Simulation summary

crystal; space group; case; method; result; measured
VWTiC3; P3m1; -0.5% biaxial strain in the (10-10) plane; DFT (r2SCAN); minimum optical phonon frequency ω_min at the Γ point (imaginary modes negative) 107.4 1/cm; -
CO2; P42/mnm; at 2 GPa; DFT (LDA); minimum optical phonon frequency ω_min at the Γ point (imaginary modes negative) 156.9 1/cm; -
GaIrTiSr; F-43m; -; SevenNet-l3i5 (machine-learned potential); minimum optical phonon frequency ω_min at the Γ point (imaginary modes negative) 103.3 1/cm; -
SbSeO; I4/mmm; -; DFT (LDA); minimum optical phonon frequency ω_min at the Γ point (imaginary modes negative) 43.44 1/cm; -
ZrAl3-type Pd3In; I4/mmm; -; DFT (PBEsol); minimum optical phonon frequency ω_min at the Γ point (imaginary modes negative) 104.9 1/cm; -
rock-salt SrO; Fm-3m; +0.8% biaxial strain in the (001) plane; DFT (r2SCAN); "minimum optical phonon frequency ω_min at the Γ point (imaginary modes negative) 196.9 1/cm; average electronic part of the relative permittivity 3.510; isotropically averaged refractive index n(λ → ∞) 1.874; extraordinary minus ordinary refractive index 0.002"; unstrained SrO (Fm-3m): electronic permittivity 3.31 (square of refractive index, labelled sodium D line), refractive index 1.87 (at 589.3 nm, 293 K)
AlGa4P3As2; Imm2; -; DFT (PBEsol); minimum optical phonon frequency ω_min at the Γ point (imaginary modes negative) 67.97 1/cm; -
Cu3SrO4; Cmmm; -0.5% uniaxial strain along [010]; MACE-MPA-0 (machine-learned potential); minimum optical phonon frequency ω_min at the Γ point (imaginary modes negative) 90.25 1/cm; -
Si2CGe; R3m; -; DFT (r2SCAN); minimum optical phonon frequency ω_min at the Γ point (imaginary modes negative) 75.41 1/cm; -
Rb2AuI; Cmcm; -; CAM-B3LYP; minimum optical phonon frequency ω_min at the Γ point (imaginary modes negative) 15.59 1/cm; -
Al4Ir5Mo; P4/mmm; -; DFT (PBEsol); minimum optical phonon frequency ω_min at the Γ point (imaginary modes negative) 63.70 1/cm; -
Ga3BNP3; Cm; -; DFT (PBEsol); minimum optical phonon frequency ω_min at the Γ point (imaginary modes negative) 78.70 1/cm; -
Rb2SnCl2I4; C2/m; -; DFT (PBEsol); minimum optical phonon frequency ω_min at the Γ point (imaginary modes negative) -25.06 1/cm; -
Zn2CdMg; I4/mmm; -; DFT (PBEsol); minimum optical phonon frequency ω_min at the Γ point (imaginary modes negative) 95.91 1/cm; -
SrAuCuGe2; I-4m2; +2.25% biaxial strain in the (001) plane, other dimensions held; HSE12; minimum optical phonon frequency ω_min at the Γ point (imaginary modes negative) 35.93 1/cm; -
Ni2ZrMg; Fm-3m; +0.75% shear strain between [001] and [110]; vdW-DF2; minimum optical phonon frequency ω_min at the Γ point (imaginary modes negative) 110.6 1/cm; -